First-principles data

With hybrid DFT (HSE06), we obtain for PNO in Cc an average volume per atom of 12.8 Å³ per atom.

With optB86b-vdW, we obtain for CoCN2 (cobalt cyanamide) in P63/mmc ((0001) in-plane biaxial strain of -1%) an average volume per atom of 8.6 Å³ per atom.

With r²SCAN+rVV10, we obtain for Cu(IO3)2 (copper iodate) in P21/m an average volume per atom of 14.1 Å³ per atom.

With DFT (r2SCAN), we obtain for ordered In0.5Ga0.25Al0.25P in R3m ((0001) in-plane biaxial strain of -1.6%) an average volume per atom of 22.4 Å³ per atom.